First-principles data

Formula	Symmetry	Theory	Remark	Magnetic moment [μB per formula unit]
Zr₂Ir₂FeCo	C2/m, monoclinic	mBEEF	another spin order may be lower	4.04
LiMgH₄	R3̄m, rhombohedral	r²SCAN	-	0.00